Formula  Space group  Case  Method  Remark  Result
NaZnP  P4/nmm  conduction-band electrons  r2SCAN + spin-orbit coupling  -  Seebeck coefficient S at T = 600 K and doping concentration 1e+18 cm⁻³ -501 μV K⁻¹; Seebeck coefficient S at T = 600 K and doping concentration 1e+19 cm⁻³ -305 μV K⁻¹; Seebeck coefficient S at T = 600 K and doping concentration 1e+20 cm⁻³ -125 μV K⁻¹
6R-calcium digermanide  R-3m  valence-band holes  r2SCAN + spin-orbit coupling  The undoped crystal's own electrons and holes change the coefficient by 10 μV/K or more up to 10²⁰ per cm³ at 300 K, up to 10²⁰ at 600 K and up to 10²⁰ at 900 K, and the second set's often at heavier doping and lower temperature too. Those values, of which some even have their sign reversed, hang on the overlap, and on giving electrons and holes the same relaxation time. r2SCAN can close a real gap. HSE06 gives these bands no gap  Seebeck coefficient S at T = 600 K and doping concentration 1e+18 cm⁻³ -65 μV K⁻¹; Seebeck coefficient S at T = 600 K and doping concentration 1e+19 cm⁻³ -64 μV K⁻¹; Seebeck coefficient S at T = 600 K and doping concentration 1e+20 cm⁻³ -55 μV K⁻¹; Seebeck coefficient S at T = 600 K and doping concentration 1e+21 cm⁻³ 21 μV K⁻¹
SbSeS5  P1  electrons  r2SCAN + spin-orbit coupling  -  Seebeck coefficient S at T = 600 K and doping concentration 1e+18 cm⁻³ -628 μV K⁻¹; Seebeck coefficient S at T = 600 K and doping concentration 1e+19 cm⁻³ -430 μV K⁻¹; Seebeck coefficient S at T = 600 K and doping concentration 1e+20 cm⁻³ -232 μV K⁻¹; Seebeck coefficient S at T = 600 K and doping concentration 1e+21 cm⁻³ -46 μV K⁻¹
CuPtRhS4  Imma  electrons  HSE06 + spin-orbit coupling  -  Seebeck coefficient S at T = 600 K and doping concentration 1e+18 cm⁻³ -626 μV K⁻¹; Seebeck coefficient S at T = 600 K and doping concentration 1e+19 cm⁻³ -429 μV K⁻¹; Seebeck coefficient S at T = 600 K and doping concentration 1e+20 cm⁻³ -238 μV K⁻¹; Seebeck coefficient S at T = 600 K and doping concentration 1e+21 cm⁻³ -89 μV K⁻¹
SrBi2B4O10  P-1  conduction-band electrons  HSE06 + spin-orbit coupling  The electrons are so heavy that they may hop rather than move in bands, which the calculation assumes  Seebeck coefficient S at T = 600 K and doping concentration 1e+18 cm⁻³ -724 μV K⁻¹; Seebeck coefficient S at T = 600 K and doping concentration 1e+19 cm⁻³ -526 μV K⁻¹; Seebeck coefficient S at T = 600 K and doping concentration 1e+20 cm⁻³ -326 μV K⁻¹; Seebeck coefficient S at T = 600 K and doping concentration 1e+21 cm⁻³ -120 μV K⁻¹
NaTa3N5  Cmcm  conduction-band electrons  HSE06 + spin-orbit coupling  -  Seebeck coefficient S at T = 600 K and doping concentration 1e+18 cm⁻³ 8 μV K⁻¹; Seebeck coefficient S at T = 600 K and doping concentration 1e+19 cm⁻³ 8 μV K⁻¹; Seebeck coefficient S at T = 600 K and doping concentration 1e+21 cm⁻³ 15 μV K⁻¹
K4PbO4  P-1  conduction-band electrons  r2SCAN + spin-orbit coupling  -  Seebeck coefficient S at T = 600 K and doping concentration 1e+18 cm⁻³ -512 μV K⁻¹; Seebeck coefficient S at T = 600 K and doping concentration 1e+19 cm⁻³ -316 μV K⁻¹; Seebeck coefficient S at T = 600 K and doping concentration 1e+20 cm⁻³ -139 μV K⁻¹; Seebeck coefficient S at T = 600 K and doping concentration 1e+21 cm⁻³ -28 μV K⁻¹
AgCuCdSnSe4  I-4  conduction-band electrons  HSE06 + spin-orbit coupling  -  Seebeck coefficient S at T = 600 K and doping concentration 1e+18 cm⁻³ -280 μV K⁻¹; Seebeck coefficient S at T = 600 K and doping concentration 1e+19 cm⁻³ -120 μV K⁻¹; Seebeck coefficient S at T = 600 K and doping concentration 1e+20 cm⁻³ -58 μV K⁻¹
CaCuBi  P6_3/mmc  conduction-band electrons  r2SCAN + spin-orbit coupling  The undoped crystal's own electrons and holes change the coefficient by 10 μV/K or more up to 10²⁰ per cm³ at 300 K, up to 10²¹ at 600 K and up to 10²¹ at 900 K, and the second set's often at heavier doping and lower temperature too. Those values hang on the overlap, and on giving electrons and holes the same relaxation time. r2SCAN can close a real gap  Seebeck coefficient S at T = 600 K and doping concentration 1e+18 cm⁻³ -51 μV K⁻¹; Seebeck coefficient S at T = 600 K and doping concentration 1e+19 cm⁻³ -54 μV K⁻¹; Seebeck coefficient S at T = 600 K and doping concentration 1e+20 cm⁻³ -71 μV K⁻¹; Seebeck coefficient S at T = 600 K and doping concentration 1e+21 cm⁻³ -83 μV K⁻¹
gallium tantalate  C2/m  valence-band holes  r2SCAN + spin-orbit coupling  -  Seebeck coefficient S at T = 600 K and doping concentration 1e+18 cm⁻³ 813 μV K⁻¹; Seebeck coefficient S at T = 600 K and doping concentration 1e+19 cm⁻³ 615 μV K⁻¹; Seebeck coefficient S at T = 600 K and doping concentration 1e+20 cm⁻³ 417 μV K⁻¹; Seebeck coefficient S at T = 600 K and doping concentration 1e+21 cm⁻³ 219 μV K⁻¹
rucklidgeite (PbBi2Te4)  -  valence-band holes  HSE06 + spin-orbit coupling  -  Seebeck coefficient S at T = 600 K and doping concentration 1e+18 cm⁻³ 42 μV K⁻¹; Seebeck coefficient S at T = 600 K and doping concentration 1e+19 cm⁻³ 162 μV K⁻¹; Seebeck coefficient S at T = 600 K and doping concentration 1e+20 cm⁻³ 187 μV K⁻¹
Ga2Se5  C2/m  conduction-band electrons  r2SCAN + spin-orbit coupling  -  Seebeck coefficient S at T = 600 K and doping concentration 1e+18 cm⁻³ -520 μV K⁻¹; Seebeck coefficient S at T = 600 K and doping concentration 1e+19 cm⁻³ -326 μV K⁻¹; Seebeck coefficient S at T = 600 K and doping concentration 1e+20 cm⁻³ -158 μV K⁻¹; Seebeck coefficient S at T = 600 K and doping concentration 1e+21 cm⁻³ -52 μV K⁻¹
Ca2ZnBi2  Cmc21  holes  HSE06 + spin-orbit coupling  -  Seebeck coefficient S at T = 600 K and doping concentration 1e+18 cm⁻³ -21 μV K⁻¹; Seebeck coefficient S at T = 600 K and doping concentration 1e+19 cm⁻³ -9 μV K⁻¹; Seebeck coefficient S at T = 600 K and doping concentration 1e+20 cm⁻³ 67 μV K⁻¹
ordered In0.2Ga0.8Sb  R3m  conduction-band electrons  HSE06 + spin-orbit coupling  -  Seebeck coefficient S at T = 600 K and doping concentration 1e+18 cm⁻³ -221 μV K⁻¹; Seebeck coefficient S at T = 600 K and doping concentration 1e+19 cm⁻³ -164 μV K⁻¹; Seebeck coefficient S at T = 600 K and doping concentration 1e+20 cm⁻³ -116 μV K⁻¹
PbSnTe2  P4/mmm  valence-band holes  r2SCAN + spin-orbit coupling  The undoped crystal's own electrons and holes change the coefficient by 10 μV/K or more up to 10¹⁹ per cm³ at 300 K, up to 10¹⁹ at 600 K and up to 10²⁰ at 900 K, and the second set's often at heavier doping and lower temperature too. Those values hang on the gap, and on giving electrons and holes the same relaxation time. r2SCAN usually makes a gap too narrow. HSE06 gives these bands a gap of 0.04 eV  Seebeck coefficient S at T = 600 K and doping concentration 1e+19 cm⁻³ 77 μV K⁻¹; Seebeck coefficient S at T = 600 K and doping concentration 1e+20 cm⁻³ 141 μV K⁻¹; Seebeck coefficient S at T = 600 K and doping concentration 1e+21 cm⁻³ 76 μV K⁻¹
Ba2ZnN2  I4/mmm  valence-band holes  r2SCAN + spin-orbit coupling  The undoped crystal's own electrons and holes change the coefficient by 10 μV/K or more up to 10¹⁸ per cm³ at 600 K and up to 10¹⁹ at 900 K, and the second set's often at heavier doping and lower temperature too. Those values, of which some even have their sign reversed, hang on the gap, and on giving electrons and holes the same relaxation time. r2SCAN usually makes a gap too narrow. HSE06 gives these bands a gap of 1.21 eV  Seebeck coefficient S at T = 600 K and doping concentration 1e+18 cm⁻³ 614 μV K⁻¹; Seebeck coefficient S at T = 600 K and doping concentration 1e+19 cm⁻³ 521 μV K⁻¹; Seebeck coefficient S at T = 600 K and doping concentration 1e+20 cm⁻³ 333 μV K⁻¹; Seebeck coefficient S at T = 600 K and doping concentration 1e+21 cm⁻³ 172 μV K⁻¹
Ba2B10O17  P-1  conduction-band electrons  r2SCAN + spin-orbit coupling  -  Seebeck coefficient S at T = 600 K and doping concentration 1e+18 cm⁻³ -582 μV K⁻¹; Seebeck coefficient S at T = 600 K and doping concentration 1e+19 cm⁻³ -386 μV K⁻¹; Seebeck coefficient S at T = 600 K and doping concentration 1e+20 cm⁻³ -205 μV K⁻¹; Seebeck coefficient S at T = 600 K and doping concentration 1e+21 cm⁻³ -86 μV K⁻¹
cubic barium zirconate  -  conduction-band electrons  HSE06 + spin-orbit coupling  -  Seebeck coefficient S at T = 600 K and doping concentration 1e+18 cm⁻³ -627 μV K⁻¹; Seebeck coefficient S at T = 600 K and doping concentration 1e+19 cm⁻³ -429 μV K⁻¹; Seebeck coefficient S at T = 600 K and doping concentration 1e+20 cm⁻³ -240 μV K⁻¹; Seebeck coefficient S at T = 600 K and doping concentration 1e+21 cm⁻³ -90 μV K⁻¹
BaSi6N8  Imm2  electrons  r2SCAN + spin-orbit coupling  -  Seebeck coefficient S at T = 600 K and doping concentration 1e+18 cm⁻³ -660 μV K⁻¹; Seebeck coefficient S at T = 600 K and doping concentration 1e+19 cm⁻³ -462 μV K⁻¹; Seebeck coefficient S at T = 600 K and doping concentration 1e+20 cm⁻³ -266 μV K⁻¹; Seebeck coefficient S at T = 600 K and doping concentration 1e+21 cm⁻³ -92 μV K⁻¹
Ta3S2  Aem2  conduction-band electrons  r2SCAN + spin-orbit coupling  The undoped crystal's own electrons and holes change the coefficient by 10 μV/K or more up to 10²⁰ per cm³ at 300 K, up to 10²⁰ at 600 K and up to 10²¹ at 900 K, and the second set's often at heavier doping and lower temperature too. Those values, of which some even have their sign reversed, hang on the overlap, and on giving electrons and holes the same relaxation time. r2SCAN can close a real gap. HSE06 gives these bands no gap  Seebeck coefficient S at T = 600 K and doping concentration 1e+18 cm⁻³ 7 μV K⁻¹; Seebeck coefficient S at T = 600 K and doping concentration 1e+19 cm⁻³ 4 μV K⁻¹; Seebeck coefficient S at T = 600 K and doping concentration 1e+20 cm⁻³ -22 μV K⁻¹; Seebeck coefficient S at T = 600 K and doping concentration 1e+21 cm⁻³ -42 μV K⁻¹
C4H7ClN2Na2O4S  Imma  conduction-band electrons  r2SCAN + spin-orbit coupling  -  Seebeck coefficient S at T = 600 K and doping concentration 1e+18 cm⁻³ -685 μV K⁻¹; Seebeck coefficient S at T = 600 K and doping concentration 1e+19 cm⁻³ -487 μV K⁻¹; Seebeck coefficient S at T = 600 K and doping concentration 1e+20 cm⁻³ -289 μV K⁻¹; Seebeck coefficient S at T = 600 K and doping concentration 1e+21 cm⁻³ -95 μV K⁻¹
SrHfF6  P2_1/c  conduction-band electrons  r2SCAN + spin-orbit coupling  -  Seebeck coefficient S at T = 600 K and doping concentration 1e+18 cm⁻³ -751 μV K⁻¹; Seebeck coefficient S at T = 600 K and doping concentration 1e+19 cm⁻³ -553 μV K⁻¹; Seebeck coefficient S at T = 600 K and doping concentration 1e+20 cm⁻³ -359 μV K⁻¹; Seebeck coefficient S at T = 600 K and doping concentration 1e+21 cm⁻³ -190 μV K⁻¹
β-potassium sulfate  -  valence-band holes  r2SCAN + spin-orbit coupling  The holes are so heavy that they may hop rather than move in bands, which the calculation assumes  Seebeck coefficient S at T = 600 K and doping concentration 1e+18 cm⁻³ 843 μV K⁻¹; Seebeck coefficient S at T = 600 K and doping concentration 1e+19 cm⁻³ 644 μV K⁻¹; Seebeck coefficient S at T = 600 K and doping concentration 1e+20 cm⁻³ 446 μV K⁻¹; Seebeck coefficient S at T = 600 K and doping concentration 1e+21 cm⁻³ 252 μV K⁻¹
magnesium orthosilicate  Fd-3m  conduction-band electrons  r2SCAN + spin-orbit coupling  -  Seebeck coefficient S at T = 600 K and doping concentration 1e+18 cm⁻³ -467 μV K⁻¹; Seebeck coefficient S at T = 600 K and doping concentration 1e+19 cm⁻³ -272 μV K⁻¹; Seebeck coefficient S at T = 600 K and doping concentration 1e+20 cm⁻³ -106 μV K⁻¹
ZnVO3F  P21/m  electrons  r2SCAN + spin-orbit coupling  The electrons are so heavy that they may hop rather than move in bands, which the calculation assumes  Seebeck coefficient S at T = 600 K and doping concentration 1e+18 cm⁻³ -818 μV K⁻¹; Seebeck coefficient S at T = 600 K and doping concentration 1e+19 cm⁻³ -620 μV K⁻¹; Seebeck coefficient S at T = 600 K and doping concentration 1e+20 cm⁻³ -423 μV K⁻¹; Seebeck coefficient S at T = 600 K and doping concentration 1e+21 cm⁻³ -234 μV K⁻¹
yttrium indium oxide  R-3c  valence-band holes  r2SCAN + spin-orbit coupling  -  Seebeck coefficient S at T = 600 K and doping concentration 1e+18 cm⁻³ 793 μV K⁻¹; Seebeck coefficient S at T = 600 K and doping concentration 1e+19 cm⁻³ 595 μV K⁻¹; Seebeck coefficient S at T = 600 K and doping concentration 1e+20 cm⁻³ 396 μV K⁻¹; Seebeck coefficient S at T = 600 K and doping concentration 1e+21 cm⁻³ 201 μV K⁻¹
Ba3Mg2Sb4  C2/m  conduction-band electrons  HSE06 + spin-orbit coupling  -  Seebeck coefficient S at T = 600 K and doping concentration 1e+18 cm⁻³ -19 μV K⁻¹; Seebeck coefficient S at T = 600 K and doping concentration 1e+19 cm⁻³ -28 μV K⁻¹; Seebeck coefficient S at T = 600 K and doping concentration 1e+20 cm⁻³ -83 μV K⁻¹
CaMg2Ga2N4  Cm  conduction-band electrons  HSE06 + spin-orbit coupling  -  Seebeck coefficient S at T = 600 K and doping concentration 1e+18 cm⁻³ -396 μV K⁻¹; Seebeck coefficient S at T = 600 K and doping concentration 1e+19 cm⁻³ -206 μV K⁻¹; Seebeck coefficient S at T = 600 K and doping concentration 1e+20 cm⁻³ -68 μV K⁻¹
CaZn(CO3)2  R-3  holes  r2SCAN + spin-orbit coupling  -  Seebeck coefficient S at T = 600 K and doping concentration 1e+18 cm⁻³ 816 μV K⁻¹; Seebeck coefficient S at T = 600 K and doping concentration 1e+19 cm⁻³ 618 μV K⁻¹; Seebeck coefficient S at T = 600 K and doping concentration 1e+20 cm⁻³ 420 μV K⁻¹; Seebeck coefficient S at T = 600 K and doping concentration 1e+21 cm⁻³ 225 μV K⁻¹
BiGaSe3  Ama2  valence-band holes  r2SCAN + spin-orbit coupling  The undoped crystal's own electrons and holes change the coefficient by 10 μV/K or more up to 10¹⁸ per cm³ at 900 K, and the second set's often at heavier doping and lower temperature too. Those values hang on the gap, and on giving electrons and holes the same relaxation time. r2SCAN usually makes a gap too narrow. HSE06 gives these bands a gap of 1.48 eV  Seebeck coefficient S at T = 600 K and doping concentration 1e+18 cm⁻³ 697 μV K⁻¹; Seebeck coefficient S at T = 600 K and doping concentration 1e+19 cm⁻³ 499 μV K⁻¹; Seebeck coefficient S at T = 600 K and doping concentration 1e+20 cm⁻³ 305 μV K⁻¹; Seebeck coefficient S at T = 600 K and doping concentration 1e+21 cm⁻³ 126 μV K⁻¹
LiScS2  R-3m  valence-band holes  r2SCAN + spin-orbit coupling  -  Seebeck coefficient S at T = 600 K and doping concentration 1e+18 cm⁻³ 695 μV K⁻¹; Seebeck coefficient S at T = 600 K and doping concentration 1e+19 cm⁻³ 498 μV K⁻¹; Seebeck coefficient S at T = 600 K and doping concentration 1e+20 cm⁻³ 304 μV K⁻¹; Seebeck coefficient S at T = 600 K and doping concentration 1e+21 cm⁻³ 127 μV K⁻¹
ordered ZnSnAs0.5P1.5  C2  valence-band holes  HSE06 + spin-orbit coupling  -  Seebeck coefficient S at T = 600 K and doping concentration 1e+18 cm⁻³ 581 μV K⁻¹; Seebeck coefficient S at T = 600 K and doping concentration 1e+19 cm⁻³ 385 μV K⁻¹; Seebeck coefficient S at T = 600 K and doping concentration 1e+20 cm⁻³ 208 μV K⁻¹; Seebeck coefficient S at T = 600 K and doping concentration 1e+21 cm⁻³ 74 μV K⁻¹